Compound  Symmetry  Case  Functional  Remark  Result
Ag₂HgSI₂  Cmc2₁, orthorhombic  -  HSE06+D3  -  calculated VBM–CBM gap 2.39 eV
Pm-3n W(111) on I4/mmm Pt2Si(101)  -  -  r²SCAN+rVV10  -  W_sep 4.81 J/m^2; shortest interatomic distance across the interface 2.66 angstrom; work function difference (W minus Pt₂Si) -0.49 eV
rhodium tin telluride (RhSnTe)  P2₁/c, monoclinic  -  r²SCAN shifted to the HSE06 gap  -  static refractive index n(0) 4.77; high-frequency dielectric constant 22.7; real refractive index (589 nm) 4.71; zero-frequency electronic birefringence Δn(0) 0.564; optical birefringence at 589 nm 0.488; direct absorption edge (α = 1 μm⁻¹) 0.84 eV
scandium magnesium sulfide (Sc₂MgS)  R3̄m, rhombohedral  -  r2SCAN  -  average Bader volume per Sc atom 14.9 Å^3; average Bader volume per Mg atom 32.3 Å^3; average Bader volume per S atom 23.9 Å^3
a-C₀.₅₁H₀.₄₉ (1.536 g/cm3)  -  -  r²SCAN+rVV10  a learned potential made the glass  modulus of elasticity in tension 57.981 GPa; mean coordination number 3.361; average bond distance 1.458 angstrom; energy of formation ΔE_f 0.059 eV atom⁻¹; p 3.820 GPa
Sr2TaNO3  Cmcm  -3.6% biaxial strain in the (010) plane  MACE-MPA-0 (machine-learned potential)  -  E_strain 29.43 meV atom⁻¹; ⟨σ_∥⟩ (tension positive) -9.152 GPa
intermetallic Ti₄FeZn₃  P4/mmm, tetragonal  -  r2SCAN  -  plasma frequency ω_p 2.75 eV; v_F,rms 3.65 ×10⁵ m/s; ρλ 25.1 ×10⁻¹⁶ Ω m²; minimum plasma frequency 0.69 eV; highest plasma frequency ω_p in any direction 3.34 eV; resistivity scaling figure of merit ρλ for the best axis 17.2 ×10⁻¹⁶ Ω m²
C₈H₈HgN₄S₂  Fdd2, orthorhombic  -  r²SCAN+rVV10 shifted to the HSE06 gap  -  static refractive index n(0) 1.86; high-frequency dielectric constant 3.47; real refractive index (589 nm) 1.91; zero-frequency electronic birefringence Δn(0) 0.131; optical birefringence at 589 nm 0.135; Abbe coefficient 23
zirconium gallium antimonide (Zr₂GaSb)  P2₁/m, monoclinic  -  r2SCAN  -  formation energy per atom -0.71 eV atom⁻¹
TlCuZrSeS₂  Cmcm, orthorhombic  -  r2SCAN  -  calculated min. direct gap (incl. SOC) 0.68 eV
Ag2HgGeTeSe3  Cm  -  r²SCAN + SOC  The undoped crystal's own electrons and holes change the coefficient by 10 μV/K or more up to 10¹⁹ per cm³ at 300 K, up to 10²⁰ at 600 K and up to 10²⁰ at 900 K, and the second set's often at heavier doping and lower temperature too. Those values, of which some even have their sign reversed, hang on the gap, and on giving electrons and holes the same relaxation time. r2SCAN usually makes a gap too narrow. HSE06 gives these bands a gap of 0.35 eV  intrinsic electrical conductivity divided by the relaxation time at 300 K 0.59 ×10¹⁸ per Ω m s; intrinsic electrical conductivity divided by the relaxation time at 600 K 1.8 ×10¹⁸ per Ω m s; intrinsic electrical conductivity divided by the relaxation time at 900 K 3.6 ×10¹⁸ per Ω m s
a-C₀.₇₃H₀.₁₄Si₀.₁₃ (2.051 g/cm3)  -  -  r²SCAN+rVV10  a learned potential made the glass; this method failed its lab check; its conductivities tend to be low  thermal conductivity (Allen-Feldman, 300 K) 1.08 W/mK; 300 K thermal diffusivity 0.647 mm²/s
Rb2MnTeO6  P-31c  -  r²SCAN+U  -  Mn spin moment magnitude (with SOC) 2.69 μ_B
In3AlSb4  I-42m  Sn on In's site, site 4d at 0 0.5 0.25  HSE06  -  donor level (+1/0) above E_v 0.83 eV; donor level (+1/0) below E_c 0.00 eV
Ga3AlSb4  P-43m  Sb on Ga's site, in the growth that favours it most  r²SCAN+rVV10 with HSE06 band edges  further charges may be stable  ΔE_f(q = +2) with the Fermi energy at the VBM 0.74 eV; ΔE_f(q = +1) with the Fermi energy at the VBM 1.06 eV; ΔE_f(q = 0) with the Fermi energy at the VBM 1.95 eV
Ag2CuIBr2  Cmc21  -  r²SCAN+rVV10  -  conduction-band effective mass 0.21 m₀
Mn5Sn7  I4mm  -  r2SCAN  -  logarithmic derivative of the magnetic moment with respect to volume 0.90; bulk modulus (K) 53.0 GPa
AlPO4  Cmcm  -  GW (G0W0@r²SCAN)  -  calculated E_g (direct) 8.704 eV
Fe3Pt on GaN(000-1)  -  -  r2SCAN  -  energy per unit interface area 1.63 J/m^2
La3Zn3Ge2SbO14  P321  -  r2SCAN  -  lanthanum electric field gradient (V_zz) -14.0 ×10²¹ V/m²; lanthanum electric field gradient (EFG) asymmetry parameter 0.40; absolute value of eQV_zz/h at the lanthanum nucleus 69.9 MHz; La NQR frequency ν_NQR (highest line) 14.7 MHz; zinc electric field gradient (V_zz) -6.97 ×10²¹ V/m²; zinc electric field gradient (EFG) asymmetry parameter 0.23
intermetallic BaAu₄Bi₂  I4/mmm, tetragonal  -  r²SCAN+rVV10  -  ε_2^inter(0.5 eV) 78; ε_2^inter(0.75 eV) 46; ε_2^inter(1 eV) 25; ε_2^inter(1.25 eV) 18; ε_2^inter(1.5 eV) 18; ε_2^inter(2 eV) 14
CuGaTeSe  I212121  V on Ga's site  r²SCAN+rVV10, against HSE06's band edges  -  acceptor level above the VBM 1.11 eV; min(E_T − E_V, E_C − E_T) for the deepest defect level 0.12 eV
intermetallic Ba₂Pd₃AuBi₄  P4̄m2, tetragonal  -  r²SCAN+rVV10  -  average QTAIM charge of Ba 1.30 e; average QTAIM charge of Pd -0.63 e; average QTAIM charge of Au -0.69 e; average QTAIM charge of Bi 0.00 e
ordered Hg₀.₂Zn₀.₈Te  I4̄, tetragonal  -  r2SCAN  -  K_0 48 GPa